Simulation summary

1. beta-quartz silica: vdW-DF2 cell volume (9 atoms) 129.2 Å³